[r2SCAN meta-GGA] Ba3CaRu2O9 (space group P-3m1): elastic tensor component C11 = 241 GPa, elastic tensor component C12 = 82.3 GPa, elastic tensor component C13 = 83.8 GPa, elastic tensor component C33 = 214 GPa, elastic tensor component C44 = 84.1 GPa, elastic tensor component C14 = -8.5 GPa
[r²SCAN+D3(BJ)] orthorhombic TiO3 (space group Cmcm): V/N = 10.2 Å³/atom
[r2SCAN meta-GGA] CaSnGe2O6 (space group C2/c): calculated minimum direct band gap with spin-orbit coupling = 2.10 eV
[r²SCAN with HSE06 band edges] Cr in contact with InAs(110) (remark: this method failed a lab check: a barrier's change between two contacts on one III–V crystal; this method failed a lab check: a barrier's change between two nitrides or other such compounds on Si or Ge): φ_Bn = -0.653 eV, φ_Bp = 0.902 eV